| crystal | symmetry | method | remark | result |
|---|---|---|---|---|
| FeKCl3 | Pnma | r2SCAN+U | the magnetic order is undecided | total spin moment 0.00 μB/formula unit |
| Rb5ZnO2Te | P4/mmm | r2SCAN+rVV10 | - | magnetic moment 0.84 μB per formula unit |
| titanium diantimonide | I4/mcm | r2SCAN+D4 | - | magnetic moment 0.00 μB/formula unit |
| In4MnMgSe5S3 | P1 | SCAN+rVV10 | another spin order may be lower | total magnetic moment 4.98 μB per formula unit |
| Ni7Ge4 | Cmcm | r2SCAN | - | total spin moment 0.00 μB per formula unit |
| BiNiCe | F-43m | r2SCAN | the magnetic order is undecided | net moment 1.0 μB/formula unit |
| Sn2CdP2 | I4_1/amd | r2SCAN | - | net magnetic moment 0.00 μB per formula unit |
| WCo2Na2O6 | R3m | r2SCAN+U | - | net magnetic moment 0.00 μB/formula unit |
| PdFe8Pt | Cmmm | PBEsol | another spin order may be lower | total magnetic moment 20.25 μB per formula unit |
| MoCsO3 | P2_1/m | LDA | another spin order may be lower | total spin moment 1.0 μB/formula unit |
| Fe3OF5 | C2/m | r2SCAN | - | net moment per formula unit 0.6 μB |
| LiMg3Rh2 | Fd-3m | r2SCAN | - | magnetic moment 0.00 μB per formula unit |